| formula | symmetry | theory | remark | result | experiment |
|---|---|---|---|---|---|
| pyrite-type palladium diantimonide | - | r2SCAN | - | theoretical band gap 0.0 eV | band gap = 0 eV (a metal, no gap) |
| VNaBr3 | Cmcm, no. 63 | r2SCAN+rVV10 | - | density 3.65 g/cm³; cohesive energy 3.46 eV/atom | - |
| Mg3S2 | R32, no. 155 | SevenNet-l3i5 (machine-learned potential) | without LO-TO splitting | highest zone-center phonon frequency 250 cm⁻¹ | - |
| Au5Pd5La2 | P-3m1, no. 164 | PBE | - | lattice constant a 5.511 Å; lattice constant c 9.216 Å | - |